1. CdPb2Sn2Te5 (space group Imm2, no. 44): SevenNet-l3i5 (machine-learned potential) unit-cell volume (Z = 2) 661.2 Å³, volume per atom 33.06 Å³
2. AlF6NaTl2 (space group Fm-3m, no. 225): PBEsol unit-cell volume (40 atoms) 573.4 Å³, volume per atom 14.34 Å³